DFT results

We ran HSE06 with spin-orbit coupling on CdSnBi2 in I-42d and found that its calculated band gap is 0.0 eV.